DFT results

According to PET-OMAD-S (machine-learned potential), maldonite (Au2Bi) has a unit cell volume of 499.6 Å³, a number of formula units Z of 8 and a volume per atom of 20.82 Å³.
At the LDA+U level, Si2CO2 [I-4m2] shows a unit cell volume (10 atoms) of 101.7 Å³.
According to PET-OMat-S (machine-learned potential), hexagonal ZnSe has a cell volume V (Z = 2) of 94.60 Å³ and a volume per atom of 23.65 Å³.
According to SevenNet-0+D3(BJ) (machine-learned potential), WMoS3Se [Cm] has a cell volume V of 213.8 Å³ and a number of formula units Z of 2.
According to DFT-PBE, GeSc2Te4 [R-3m] has a volume of the conventional unit cell (hexagonal axes, Z = 3) of 680.0 Å³ and a volume per atom of 32.38 Å³.
According to DFT-PBEsol, Pb2Zn2Se3Te [Pm] has a unit cell volume of 223.0 Å³ and a number of formula units Z of 1.
At the DFT-r2SCAN level, Zr2S [Pnma] shows a unit-cell volume of 669.6 Å³ and a number of formula units Z of 12.
At the DFT-PBEsol level, GaAl2As3 [Imm2] shows a volume of the unit cell of 275.9 Å³ and a number of formula units Z of 2.
According to DFT-PBEsol, ScNi3Ga2 [P63/mmc] has a cell volume of 158.5 Å³ and a number of formula units Z of 2.
According to HISS, BaNb2O6 [Pbam] has a volume of the conventional unit cell (18 atoms) of 245.4 Å³.
According to DFT-r2SCAN, CaNi10Zn19 [P4/m] has a volume of the unit cell (Z = 1) of 394.2 Å³.
According to DFT-r2SCAN, Ca2Cu3Zn8Al6 [Cmcm] has a unit-cell volume (76 atoms) of 1192 Å³.
According to r2SCAN+rVV10, Rb5TaS4F2 [Amm2] has a unit cell volume of 753.1 Å³, a number of formula units Z of 2 and a volume per atom of 31.38 Å³.
At the r2SCAN+U level, RbNa2CrO4 [I-42m] shows a cell volume of 248.3 Å³, a number of formula units Z of 2 and a volume per atom of 15.52 Å³.
According to r2SCAN+rVV10, NaLiGa2Te4 [C2/c] has a unit-cell volume of 1917 Å³ and a number of formula units Z of 8.
At the DFT-r2SCAN level, Pb2Sn3HgS6 [Cm] shows a volume of the unit cell (24 atoms) of 623.4 Å³.
According to SCAN, VOCl [Pmmn] has a cell volume V (Z = 2) of 100.1 Å³.
According to DFT-r2SCAN, TlInO2 [R-3m] has a conventional cell volume (hexagonal axes, Z = 3) of 185.5 Å³.
According to DFT-r2SCAN, Sc3Ru4Sn [R-3m] has a volume of the unit cell (hexagonal axes) of 390.5 Å³ and a number of atoms in the cell of 24.
According to r2SCAN+rVV10, C2H14Cl2CuN10O14 [P-1] has a unit cell volume of 403.3 Å³ and a number of formula units Z of 1.
According to DFT (LDA), CdTe has a unit cell volume (8 atoms) of 260.4 Å³ and a volume per atom of 32.55 Å³.
According to DFT-PBEsol, La9Fe2Sn3 [P-3m1] has a unit cell volume of 399.8 Å³, a number of atoms in the cell of 14 and a volume per atom of 28.55 Å³.
According to DFT-r2SCAN, IrRh2Co3Ni2 [C2/m] has a unit cell volume of 196.5 Å³ and a number of atoms in the cell of 16.
At the DFT-r2SCAN level, Pd4Zn [Fdd2] shows a cell volume V of 592.0 Å³ and a number of formula units Z of 8.
At the DFT-r2SCAN level, Sc4In2O9 [P-3c1] shows a unit cell volume of 361.5 Å³, a number of atoms in the cell of 30 and a volume per atom of 12.05 Å³.
According to HSEsol, Mg8Sn8Sb15Se [C2] has a unit cell volume (64 atoms) of 2141 Å³.
At the DFT-PBEsol level, AgTeF6 [Fm-3m] shows a cell volume V of 629.2 Å³ and a number of atoms in the cell of 32.
According to PET-MAD-S 1.6 (machine-learned potential), BaMgSe2 [Pmmn] has a unit cell volume of 231.0 Å³ and a number of atoms in the cell of 8.
At the DFT-r2SCAN level, YPtAl [Pnma] shows a unit cell volume (Z = 4) of 235.2 Å³.
At the r2SCAN+rVV10 level, Cu2(OH)3Cl [P21/m] shows a cell volume V (Z = 2) of 192.2 Å³ and a volume per atom of 10.68 Å³.
According to r2SCAN+rVV10, FeSn2TaO8 [Immm] (remark: not the ground state) has a unit cell volume of 554.8 Å³, a number of formula units Z of 4 and a volume per atom of 11.56 Å³.
According to DFT-r2SCAN, La3Ru7 [R-3m] has a unit cell volume (hexagonal axes, Z = 9) of 1678 Å³ and a volume per atom of 18.64 Å³.